DFT results

r2SCAN+rVV10 run on a-Al-Si-Ca-O (cation ratio Al:Si:Ca = 57:36:7) (remark: a learned potential made the glass; this method failed its lab check; its conductivities tend to be low) finished: Allen-Feldman thermal conductivity at 600 K = 1.27 W m⁻¹ K⁻¹
r2SCAN+rVV10 run on amorphous Al55Ba35B10 oxide (remark: a learned potential made the glass; this method failed its lab check; its conductivities tend to be low) finished: Allen-Feldman thermal conductivity at 600 K = 0.706 W m⁻¹ K⁻¹